CdSnN2 (I-42d)
functional: optB88-vdW
volume of the conventional unit cell: 261.8 Å³
number of atoms in the cell: 16

AgZnGaTe3 (Cm)
functional: DFT (PBEsol)
volume of the conventional unit cell: 350.7 Å³
number of formula units Z: 2
volume per atom: 29.23 Å³

KGaBiSb3 (Pnma)
functional: r2SCAN+rVV10
volume of the conventional unit cell (24 atoms): 793.9 Å³

MgO (Pm-3m)
functional: DFT (PBEsol)
volume of the conventional unit cell (2 atoms): 18.27 Å³

CuLiMgSiSTe3 (P1, no. 1)
functional: BEEF-vdW
volume of the conventional unit cell: 216.2 Å³
number of formula units Z: 1
volume per atom: 27.02 Å³

Pt3Fe5 (I4/mmm, no. 139)
functional: hybrid DFT (HSE06)
volume of the conventional unit cell (16 atoms): 222.5 Å³

BaZrB2O6 (P-31c, no. 163)
functional: DFT (r2SCAN)
volume of the conventional unit cell (Z = 2): 264.2 Å³
volume per atom: 13.21 Å³

CdAg (P-6m2, no. 187)
functional: DFT (PBEsol)
volume of the conventional unit cell (2 atoms): 36.06 Å³